First-principles data

Sc2NiSi2 [P4/mbm] | r2SCAN | optical absorption per unit volume of a small spherical particle in water between 400 and 700 nm: 12 μm²/μm³ | optical absorption per unit volume of a small spherical particle in water between 700 and 1350 nm: 4.9 μm²/μm³
Cd3TeSe2 [P3m1] | r2SCAN+rVV10 | theoretical band-gap energy: 0.52 eV
ThFeAl [Imma] | the RPA on the volume (on r2SCAN's orbitals) | volume in the random-phase approximation: 19.72 Å3/atom
SnB4S7 [Pmn21], absolute temperature 600 K | r2SCAN | phonon thermal conductivity along the a axis: 1.3 W/(m K) | κ_ph ∥ b: 2.8 W/(m K) | LTC along the c-axis: 2.7 W/(m K)